DFT (PBEsol) run on Cu2SiS3 (space group Imm2) finished: relative energy E_rel (reference: Cc ordering) = 9.141 meV atom⁻¹